Simulation summary

PtCoO₂ in contact with β-Ga₂O₃ (010) by r²SCAN with HSE06 band edges (remark: this method failed its lab check) => electron barrier 1.18 eV, hole barrier 3.01 eV
ErAs in contact with CdTe (110) by r²SCAN with HSE06 band edges (remark: this method failed a lab check: a barrier's change between two contacts on one III–V crystal; this method failed a lab check: a barrier's change between two nitrides or other such compounds on Si or Ge; 4f levels left out) => electron barrier -0.0505 eV, hole barrier 1.29 eV
Hf₀.₉Mg₀.₁O₁.₉ gate dielectric on 4H-SiC by r²SCAN with hybrid band edges (remark: a learned potential made the glass; this method failed a lab check: barrier for electrons) => electron barrier 0.747 eV
TiO₂ (101) [P4₂/mnm] contacted by α-V₃S (101) by r²SCAN+rVV10 with HSE06 band edges (remark: this method failed a lab check: a barrier's change between two metals on one substrate) => electron barrier 0.48 eV, hole barrier 2.89 eV
Mo₃Os in contact with Si (001) by r²SCAN with HSE06 band edges (remark: this method failed its lab check) => electron barrier 0.64 eV, hole barrier 0.47 eV
Sn in contact with GaAs (001) by r²SCAN with HSE06 band edges (remark: this method failed a lab check: a barrier's change between two contacts on one III–V crystal; this method failed a lab check: a barrier's change between two nitrides or other such compounds on Si or Ge) => electron barrier 0.54 eV, hole barrier 0.68 eV; vs experimental value: Sn on GaAs: Schottky barrier for electrons 0.77 eV ((110) face, 300 K, n-type, atomically clean surface, C-V)
cubic perovskite KTaO₃ (110) contacted by cubic Co₂MnSi (110) by r²SCAN+rVV10 with HSE06 band edges (remark: this method failed a lab check: a barrier's change between two metals on one substrate) => electron barrier -0.179 eV, hole barrier 3.61 eV
Pd₂As in contact with GaN (10-10) by r²SCAN with HSE06 band edges (remark: this method failed its lab check) => electron barrier 1.56 eV, hole barrier 1.60 eV